Simulation summary

DFT (r2SCAN) predicts that orthorhombic RhZn5 in Immm has an enthalpy of formation of -0.3 eV/atom.

DFT-PBEsol predicts that rhombohedral AgSn2 in R-3m has an enthalpy of formation of 0.0 eV/atom.

DFT (r2SCAN) gives monoclinic FeGe2Zr2 in C2/m an enthalpy of formation of -0.7 eV/atom.

DFT (r2SCAN) gives fluorite-type CuAl2 in Fm-3m an enthalpy of formation of -0.2 eV/atom. As measured, CuAl2 (θ, I4/mcm) has a formation enthalpy of -40.2 kJ/mol, or -0.139 eV/atom.